{"compound": "monoclinic intermetallic Fe2Ni3Pd2", "space_group": "C2/m", "method": "r2SCAN+SOC", "magnetocrystalline anisotropy K [MJ/m³]": 0.10, "anisotropy energy E_ani [meV per magnetic atom]": 0.011, "anisotropy field Ba [T]": 0.21, "magnetic hardness parameter κ": 0.29, "upper limit of the energy product [kJ/m³]": 168, "spin magnetization [T]": 1.22}
{"compound": "triclinic C12H17NO5S", "space_group": "P-1", "method": "r2SCAN+rVV10", "formation energy relative to the convex hull [meV/atom]": 191, "atomisation energy per atom [eV atom⁻¹]": 4.63, "D_calc [g/cm³]": 1.52}
{"compound": "monoclinic Ni8GaB2 (nickel gallium boride)", "space_group": "C2/m", "method": "r²SCAN", "formation energy [eV atom⁻¹]": -0.21}
{"compound": "sodalite-type Ca4Al6O12Te", "method": "HSE06", "calculated direct band gap [eV]": 4.19, "calculated band gap including spin-orbit coupling [eV]": 3.98, "calculated direct gap Eg,dir with spin-orbit coupling included [eV]": 3.98}
{"compound": "YbPuRu2", "space_group": "R-3m", "method": "r²SCAN", "formation energy [eV atom⁻¹]": -0.24}
{"compound": "Mn2FeO4", "space_group": "I41/amd", "method": "r2SCAN+U", "D_calc [g/cm³]": 4.93}
{"compound": "trigonal Mo3 S1 Se7 W1", "space_group": "P3m1", "system": "at 6 gigapascals", "method": "rVV10", "volume [A^3/atom]": 19.1}
{"compound": "triclinic CH7Ga3O", "space_group": "P-1", "method": "HSE06+BSE", "EB of the lowest-lying direct exciton [eV]": 1.196, "energy of the first bright exciton [eV]": 2.693}